Computed values

Calculations on orthorhombic BaGe₆ [Cmcm] with r²SCAN yield an E_form of -0.18 eV atom⁻¹.